DFT results

Within r2SCAN meta-GGA, Cu2Au6Zn in P42/mnm is found to have a convex hull distance ΔE_hull of 5 meV per atom, a cohesive energy per atom of 3.40 eV atom⁻¹, a total density of states (TDOS) at EF of 0.32 per eV per atom, an unrenormalized Sommerfeld coefficient γ0 of 6.66 mJ/(mol K²), a crystallographic density Dx of 16.05 g/cm3 and a spin-orbit-corrected formation energy per atom of -0.096 eV atom⁻¹.
tetragonal Co1 Ga2 Ir2 Mn1 Ti2 in P-4m2 was studied in r2SCAN meta-GGA, where its convex hull distance ΔE_hull equals 17 meV per atom, its cohesive energy per atom equals 5.34 eV atom⁻¹, its total density of states (TDOS) at EF equals 0.30 per eV per atom, its unrenormalized Sommerfeld coefficient γ0 equals 5.76 mJ/(mol K²), its crystallographic density Dx equals 10.9 g/cm3 and its spin-orbit-corrected formation energy per atom equals -0.678 eV atom⁻¹.
Within r2SCAN meta-GGA, monoclinic Ni1 Sb1 Ti2 in P21/m is found to have a convex hull distance ΔE_hull of 117 meV per atom, a cohesive energy per atom of 4.58 eV atom⁻¹, a total density of states (TDOS) at EF of 0.84 per eV per atom, an unrenormalized Sommerfeld coefficient γ0 of 7.92 mJ/(mol K²), a crystallographic density Dx of 6.75 g/cm3 and a spin-orbit-corrected formation energy per atom of -0.435 eV atom⁻¹.
hexagonal Au2 Ga2 Sn1 in P63/mmc was studied in r2SCAN meta-GGA, where its convex hull distance ΔE_hull equals 0.0 meV per atom, its cohesive energy per atom equals 3.35 eV atom⁻¹, its total density of states (TDOS) at EF equals 0.31 per eV per atom, its unrenormalized Sommerfeld coefficient γ0 equals 3.70 mJ/(mol K²), its crystallographic density Dx equals 10.62 g/cm3 and its spin-orbit-corrected formation energy per atom equals -0.218 eV atom⁻¹.
Within r2SCAN meta-GGA, orthorhombic Ga1 Ta1 in Cmcm is found to have a convex hull distance ΔE_hull of 52 meV per atom, a cohesive energy per atom of 5.67 eV atom⁻¹, a total density of states (TDOS) at EF of 0.21 per eV per atom, an unrenormalized Sommerfeld coefficient γ0 of 1.00 mJ/(mol K²), a crystallographic density Dx of 12.87 g/cm3 and a spin-orbit-corrected formation energy per atom of -0.280 eV atom⁻¹.
Within r2SCAN meta-GGA, orthorhombic Si2 Sr1 Zn1 in Cmcm is found to have a convex hull distance ΔE_hull of 69 meV per atom, a cohesive energy per atom of 3.49 eV atom⁻¹, a total density of states (TDOS) at EF of 0.26 per eV per atom, an unrenormalized Sommerfeld coefficient γ0 of 2.44 mJ/(mol K²) and a crystallographic density Dx of 4.22 g/cm3.
Zn2In in P63/mmc was studied in r2SCAN meta-GGA, where its convex hull distance ΔE_hull equals 76 meV per atom, its cohesive energy per atom equals 1.71 eV atom⁻¹, its total density of states (TDOS) at EF equals 0.32 per eV per atom, its unrenormalized Sommerfeld coefficient γ0 equals 2.25 mJ/(mol K²) and its crystallographic density Dx equals 7.37 g/cm3.
Within r2SCAN meta-GGA, cubic Mg1 Pt1 Ti1 Zn1 in F-43m is found to have a convex hull distance ΔE_hull of 27 meV per atom, a cohesive energy per atom of 4.02 eV atom⁻¹, a total density of states (TDOS) at EF of 0.48 per eV per atom, an unrenormalized Sommerfeld coefficient γ0 of 4.56 mJ/(mol K²), a crystallographic density Dx of 8.90 g/cm3 and a spin-orbit-corrected formation energy per atom of -0.625 eV atom⁻¹.
rhombohedral Mg3 Y1 Zn8 in R3m was studied in r2SCAN meta-GGA, where its convex hull distance ΔE_hull equals 31 meV per atom, its cohesive energy per atom equals 1.97 eV atom⁻¹, its total density of states (TDOS) at EF equals 0.30 per eV per atom, its unrenormalized Sommerfeld coefficient γ0 equals 8.6 mJ/(mol K²) and its crystallographic density Dx equals 5.62 g/cm3.
orthorhombic Al1 Ru1 Sc1 in Imma was studied in r2SCAN meta-GGA, where its convex hull distance ΔE_hull equals 42 meV per atom, its cohesive energy per atom equals 5.29 eV atom⁻¹, its total density of states (TDOS) at EF equals 0.50 per eV per atom, its unrenormalized Sommerfeld coefficient γ0 equals 3.54 mJ/(mol K²) and its crystallographic density Dx equals 5.76 g/cm3.
monoclinic Al3 Pt1 Y3 in C2/m was studied in r2SCAN meta-GGA, where its convex hull distance ΔE_hull equals 35 meV per atom, its cohesive energy per atom equals 4.89 eV atom⁻¹, its total density of states (TDOS) at EF equals 0.56 per eV per atom, its unrenormalized Sommerfeld coefficient γ0 equals 9.24 mJ/(mol K²), its crystallographic density Dx equals 5.56 g/cm3 and its spin-orbit-corrected formation energy per atom equals -0.768 eV atom⁻¹.
tetragonal Ag2 Pd9 Pt1 in P4/mmm was studied in r2SCAN meta-GGA, where its convex hull distance ΔE_hull equals 17 meV per atom, its cohesive energy per atom equals 4.05 eV atom⁻¹, its total density of states (TDOS) at EF equals 1.14 per eV per atom, its unrenormalized Sommerfeld coefficient γ0 equals 32.4 mJ/(mol K²), its crystallographic density Dx equals 12.37 g/cm3 and its spin-orbit-corrected formation energy per atom equals -0.021 eV atom⁻¹.
Within r2SCAN meta-GGA, Tl-1201 (TlBa2CuO5) is found to have a convex hull distance ΔE_hull of 67 meV per atom, a cohesive energy per atom of 4.40 eV atom⁻¹, a total density of states (TDOS) at EF of 0.38 per eV per atom, an unrenormalized Sommerfeld coefficient γ0 of 8.10 mJ/(mol K²), a crystallographic density Dx of 7.49 g/cm3 and a spin-orbit-corrected formation energy per atom of -1.695 eV atom⁻¹.
Within r2SCAN meta-GGA, tetragonal Nb2 W1 Zn1 in P4/mmm is found to have a convex hull distance ΔE_hull of 85 meV per atom, a cohesive energy per atom of 5.62 eV atom⁻¹, a total density of states (TDOS) at EF of 0.33 per eV per atom, an unrenormalized Sommerfeld coefficient γ0 of 3.12 mJ/(mol K²), a crystallographic density Dx of 10.96 g/cm3 and a spin-orbit-corrected formation energy per atom of -0.030 eV atom⁻¹.
orthorhombic Pt3 Rb1 in Pmmn was studied in r2SCAN meta-GGA, where its convex hull distance ΔE_hull equals 37 meV per atom, its cohesive energy per atom equals 4.62 eV atom⁻¹, its total density of states (TDOS) at EF equals 0.57 per eV per atom, its unrenormalized Sommerfeld coefficient γ0 equals 5.36 mJ/(mol K²), its crystallographic density Dx equals 10.31 g/cm3 and its spin-orbit-corrected formation energy per atom equals -0.145 eV atom⁻¹.
orthorhombic Nb3 O8 in Pmma was studied in r2SCAN meta-GGA, where its convex hull distance ΔE_hull equals 113 meV per atom, its cohesive energy per atom equals 6.47 eV atom⁻¹, its total density of states (TDOS) at EF equals 0.22 per eV per atom, its unrenormalized Sommerfeld coefficient γ0 equals 5.6 mJ/(mol K²) and its crystallographic density Dx equals 4.55 g/cm3.
Fe3Al3Si2 in P-1 was studied in r2SCAN meta-GGA, where its convex hull distance ΔE_hull equals 95 meV per atom, its cohesive energy per atom equals 4.45 eV atom⁻¹, its total density of states (TDOS) at EF equals 0.33 per eV per atom, its unrenormalized Sommerfeld coefficient γ0 equals 6.16 mJ/(mol K²) and its crystallographic density Dx equals 5.07 g/cm3.
orthorhombic Ca3 Ge2 Pd2 in Pbcm was studied in r2SCAN meta-GGA, where its convex hull distance ΔE_hull equals 0.0 meV per atom, its cohesive energy per atom equals 4.01 eV atom⁻¹, its total density of states (TDOS) at EF equals 0.33 per eV per atom, its unrenormalized Sommerfeld coefficient γ0 equals 5.39 mJ/(mol K²) and its crystallographic density Dx equals 5.14 g/cm3.
monoclinic Cr1 Te4 Ti2 in C2/m was studied in r2SCAN meta-GGA, where its convex hull distance ΔE_hull equals 0.0 meV per atom, its cohesive energy per atom equals 3.88 eV atom⁻¹, its total density of states (TDOS) at EF equals 0.26 per eV per atom, its unrenormalized Sommerfeld coefficient γ0 equals 4.20 mJ/(mol K²), its crystallographic density Dx equals 6.16 g/cm3 and its spin-orbit-corrected formation energy per atom equals -0.737 eV atom⁻¹.
BaSrAg2O4 in I4/mmm was studied in r2SCAN meta-GGA, where its convex hull distance ΔE_hull equals 17 meV per atom, its cohesive energy per atom equals 4.24 eV atom⁻¹, its total density of states (TDOS) at EF equals 0.15 per eV per atom, its unrenormalized Sommerfeld coefficient γ0 equals 2.72 mJ/(mol K²) and its crystallographic density Dx equals 6.61 g/cm3.
Within r2SCAN meta-GGA, monoclinic K3 S6 Sc1 Zr2 in C2/m is found to have a convex hull distance ΔE_hull of 13 meV per atom, a cohesive energy per atom of 4.81 eV atom⁻¹, a total density of states (TDOS) at EF of 0.41 per eV per atom, an unrenormalized Sommerfeld coefficient γ0 of 11.5 mJ/(mol K²) and a crystallographic density Dx of 3.28 g/cm3.
Within r2SCAN meta-GGA, monoclinic Ca2 Ge1 Rh1 Sn1 in C2/m is found to have a convex hull distance ΔE_hull of 35 meV per atom, a cohesive energy per atom of 4.13 eV atom⁻¹, a total density of states (TDOS) at EF of 0.38 per eV per atom, an unrenormalized Sommerfeld coefficient γ0 of 4.45 mJ/(mol K²), a crystallographic density Dx of 5.29 g/cm3 and a spin-orbit-corrected formation energy per atom of -0.779 eV atom⁻¹.
orthorhombic B2 Co5 Zr1 in Immm was studied in r2SCAN meta-GGA, where its convex hull distance ΔE_hull equals 157 meV per atom, its cohesive energy per atom equals 5.46 eV atom⁻¹, its total density of states (TDOS) at EF equals 0.59 per eV per atom, its unrenormalized Sommerfeld coefficient γ0 equals 11.04 mJ/(mol K²) and its crystallographic density Dx equals 7.98 g/cm3.
Within r2SCAN meta-GGA, Y2Au3Ga in Pmm2 is found to have a convex hull distance ΔE_hull of 43 meV per atom, a cohesive energy per atom of 4.43 eV atom⁻¹, a total density of states (TDOS) at EF of 0.46 per eV per atom, an unrenormalized Sommerfeld coefficient γ0 of 6.48 mJ/(mol K²), a crystallographic density Dx of 10.94 g/cm3 and a spin-orbit-corrected formation energy per atom of -0.907 eV atom⁻¹.
tetragonal Ni9 Sb1 Sn2 in P4/mmm was studied in r2SCAN meta-GGA, where its convex hull distance ΔE_hull equals 7 meV per atom, its cohesive energy per atom equals 4.37 eV atom⁻¹, its total density of states (TDOS) at EF equals 0.32 per eV per atom, its unrenormalized Sommerfeld coefficient γ0 equals 8.9 mJ/(mol K²), its crystallographic density Dx equals 9.79 g/cm3 and its spin-orbit-corrected formation energy per atom equals -0.123 eV atom⁻¹.
Tl2Mn2ZrS4 in C2/m was studied in r2SCAN meta-GGA, where its convex hull distance ΔE_hull equals 91 meV per atom, its cohesive energy per atom equals 4.15 eV atom⁻¹, its total density of states (TDOS) at EF equals 0.17 per eV per atom, its unrenormalized Sommerfeld coefficient γ0 equals 3.51 mJ/(mol K²), its crystallographic density Dx equals 6.13 g/cm3 and its spin-orbit-corrected formation energy per atom equals -0.994 eV atom⁻¹.
hexagonal As4 Hf3 Sr1 in P63/mmc was studied in r2SCAN meta-GGA, where its convex hull distance ΔE_hull equals 47 meV per atom, its cohesive energy per atom equals 5.24 eV atom⁻¹, its total density of states (TDOS) at EF equals 0.29 per eV per atom, its unrenormalized Sommerfeld coefficient γ0 equals 5.44 mJ/(mol K²), its crystallographic density Dx equals 8.73 g/cm3 and its spin-orbit-corrected formation energy per atom equals -1.190 eV atom⁻¹.
hexagonal Mg1 Th1 Zn4 in P6/mmm was studied in r2SCAN meta-GGA, where its convex hull distance ΔE_hull equals 0.0 meV per atom, its cohesive energy per atom equals 2.55 eV atom⁻¹, its total density of states (TDOS) at EF equals 0.40 per eV per atom, its unrenormalized Sommerfeld coefficient γ0 equals 5.70 mJ/(mol K²), its crystallographic density Dx equals 7.55 g/cm3 and its spin-orbit-corrected formation energy per atom equals -0.294 eV atom⁻¹.
ScZrRhZn in F-43m was studied in r2SCAN meta-GGA, where its convex hull distance ΔE_hull equals 91 meV per atom, its cohesive energy per atom equals 4.76 eV atom⁻¹, its total density of states (TDOS) at EF equals 0.64 per eV per atom, its unrenormalized Sommerfeld coefficient γ0 equals 6.00 mJ/(mol K²) and its crystallographic density Dx equals 7.10 g/cm3.
Within r2SCAN meta-GGA, tetragonal Ag1 Mg5 Rh1 in P4/mmm is found to have a convex hull distance ΔE_hull of 64 meV per atom, a cohesive energy per atom of 2.61 eV atom⁻¹, a total density of states (TDOS) at EF of 0.36 per eV per atom, an unrenormalized Sommerfeld coefficient γ0 of 5.95 mJ/(mol K²) and a crystallographic density Dx of 4.02 g/cm3.
Sc5Hf5Si6 in Amm2 was studied in r2SCAN meta-GGA, where its convex hull distance ΔE_hull equals 52 meV per atom, its cohesive energy per atom equals 5.76 eV atom⁻¹, its total density of states (TDOS) at EF equals 0.72 per eV per atom, its unrenormalized Sommerfeld coefficient γ0 equals 27.2 mJ/(mol K²), its crystallographic density Dx equals 7.02 g/cm3 and its spin-orbit-corrected formation energy per atom equals -0.765 eV atom⁻¹.
Within r2SCAN meta-GGA, orthorhombic Al1 Pt1 Sr1 Zn2 in Imm2 is found to have a convex hull distance ΔE_hull of 71 meV per atom, a cohesive energy per atom of 3.40 eV atom⁻¹, a total density of states (TDOS) at EF of 0.45 per eV per atom, an unrenormalized Sommerfeld coefficient γ0 of 5.30 mJ/(mol K²), a crystallographic density Dx of 7.27 g/cm3 and a spin-orbit-corrected formation energy per atom of -0.583 eV atom⁻¹.